DFT results

C27H20Br2O3 in P1 was studied in r2SCAN+rVV10, where its stiffness coefficient c11 equals 19.6 GPa, its stiffness coefficient c12 equals 11.4 GPa, its stiffness coefficient c13 equals 8.4 GPa, its stiffness coefficient c22 equals 17.6 GPa, its stiffness coefficient c23 equals 8.1 GPa and its stiffness coefficient c33 equals 19.4 GPa.
InAlTe3 in Cc was studied in r2SCAN+rVV10, where its stiffness coefficient c46 equals -6.1 GPa.
Within DFT-r2SCAN, BaRuV2O8 (barium ruthenium vanadium oxide) in C2/m is found to have a stiffness coefficient c46 of -8.2 GPa.
Within DFT-r2SCAN, Sc4MgNi in F-43m is found to have a stiffness coefficient c11 of 89.1 GPa, a stiffness coefficient c12 of 55.0 GPa and a stiffness coefficient c44 of 29.3 GPa.
Within r2SCAN+U, Sr2ScMoO6 (strontium scandium molybdenum oxide) in C2/m is found to have a stiffness coefficient c11 of 270 GPa, a stiffness coefficient c12 of 93.0 GPa, a stiffness coefficient c13 of 120 GPa, a stiffness coefficient c22 of 278 GPa, a stiffness coefficient c23 of 98.9 GPa and a stiffness coefficient c33 of 284 GPa.
ScNiPt4Ga2 in P4/mmm was studied in DFT-r2SCAN, where its stiffness coefficient c11 equals 253 GPa, its stiffness coefficient c12 equals 173 GPa, its stiffness coefficient c13 equals 161 GPa, its stiffness coefficient c33 equals 275 GPa, its stiffness coefficient c44 equals 63.7 GPa and its stiffness coefficient c66 equals 104 GPa.
Within DFT-r2SCAN, Ta2WMo2Si3 (tantalum tungsten molybdenum silicide) in Ibam is found to have a stiffness coefficient c44 of 98.3 GPa, a stiffness coefficient c55 of 136 GPa and a stiffness coefficient c66 of 155 GPa.
Within DFT-r2SCAN, Zr2PtSi2 (zirconium platinum silicide) in Immm is found to have a stiffness coefficient c11 of 301 GPa, a stiffness coefficient c12 of 139 GPa, a stiffness coefficient c13 of 109 GPa, a stiffness coefficient c22 of 305 GPa, a stiffness coefficient c23 of 88.1 GPa and a stiffness coefficient c33 of 301 GPa.
La2MnRh3P4 (lanthanum manganese rhodium phosphide) in P-4m2 was studied in DFT-r2SCAN, where its stiffness coefficient c11 equals 222 GPa, its stiffness coefficient c12 equals 89.4 GPa, its stiffness coefficient c13 equals 98.0 GPa, its stiffness coefficient c33 equals 206 GPa, its stiffness coefficient c44 equals 77.6 GPa and its stiffness coefficient c66 equals 46.9 GPa.
Within r2SCAN+rVV10, C8H12MgN2O8 in P21/c is found to have a stiffness coefficient c44 of 17.3 GPa, a stiffness coefficient c55 of 11.0 GPa, a stiffness coefficient c66 of 38.6 GPa, a stiffness coefficient c15 of -5.8 GPa, a stiffness coefficient c25 of -3.6 GPa and a stiffness coefficient c35 of 7.3 GPa.
LaGaSnGe (lanthanum gallium tin germanide) in Pmmm was studied in DFT-r2SCAN, where its stiffness coefficient c44 equals 44.2 GPa, its stiffness coefficient c55 equals 42.5 GPa and its stiffness coefficient c66 equals 43.3 GPa.
Within DFT-r2SCAN, GeO in P2_12_12_1 is found to have a stiffness coefficient c44 of 30.7 GPa, a stiffness coefficient c55 of 8.2 GPa and a stiffness coefficient c66 of 24.8 GPa.
Within r2SCAN+rVV10, Ba4LaS5 (barium lanthanum sulfide) in I4/m is found to have a stiffness coefficient c16 of 15.3 GPa.
BaAg2InSe4 (barium silver indium selenide) in I-42m was studied in r2SCAN+rVV10, where its stiffness coefficient c11 equals 94.9 GPa, its stiffness coefficient c12 equals 60.2 GPa, its stiffness coefficient c13 equals 26.6 GPa, its stiffness coefficient c33 equals 53.9 GPa, its stiffness coefficient c44 equals 14.9 GPa and its stiffness coefficient c66 equals 24.5 GPa.
Within DFT-r2SCAN, the Ta-Cr compound Ta4Cr9 in R-3m is found to have a stiffness coefficient c11 of 350 GPa, a stiffness coefficient c12 of 161 GPa, a stiffness coefficient c13 of 144 GPa, a stiffness coefficient c33 of 391 GPa, a stiffness coefficient c44 of 80.8 GPa and a stiffness coefficient c14 of 1.8 GPa.
FeSc2SnO6 (iron scandium tin oxide) in P1 was studied in r2SCAN+U, where its stiffness coefficient c11 equals 297 GPa, its stiffness coefficient c12 equals 158 GPa, its stiffness coefficient c13 equals 125 GPa, its stiffness coefficient c22 equals 281 GPa, its stiffness coefficient c23 equals 118 GPa and its stiffness coefficient c33 equals 241 GPa.